DFT results

With DFT-r2SCAN, we obtain for Hf3Sn [Pm-3m] a density of states at the Fermi energy including spin-orbit interaction of 0.63 per eV per atom.
With DFT-r2SCAN, we obtain for Zr7Ba2O16 [R-3] (at 600 K) an a-axis phonon thermal conductivity κph of 2.6 W/mK, a lattice thermal conductivity along the b axis of 2.6 W/mK and a κL along c of 3.2 W/mK.
Calculations on Amm2 KNbO3(010) on P4mm BaTiO3(110), fit 2 with r2SCAN+rVV10 yield a W_sep of 2.69 J m-2, a shortest nearest-neighbor distance across the interface of 2.06 Å and an interface dipole (ID) of 0.440 eV.
With DFT-HSE06, we obtain for potassium fluoroselenite [P21/m] an electronic dielectric constant of 2.35, a RI of 1.53, a linear birefringence of 0.103, a sub-bandgap reflectance of 0.044 and an electronic polarizability αe of 6.79 Å³ per formula unit.
With r2SCAN with HSE06 band edges, we obtain for an oxygen vacancy in ordered Hf0.5Zr0.5O2 [P21] (site 2a at 0.43 0.14 0.37) (remark: further charges may be stable) a (1-/2-) thermodynamic transition level above the valence band edge of 4.98 eV and a (1-/2-) thermodynamic transition level below the conduction band edge of 0.72 eV.
Calculations on Y2Ni3IrSi4 [P-4m2] with DFT-r2SCAN yield a volume-normalised absorption cross-section of a small spherical particle in water over 400–700 nm of 17 μm²/μm³ and a volume-normalised absorption cross-section of a small spherical particle in water over 700–1350 nm of 6.8 μm²/μm³.
With r2SCAN+rVV10, we obtain for the (111) surface of Be5Sb2Te4 [C2221] a surface energy per unit area of 0.59 J m-2.
Calculations on WTlCsCl6 [P312] with r2SCAN+U+rVV10 yield a magnetization M of 0.00 μB per atom.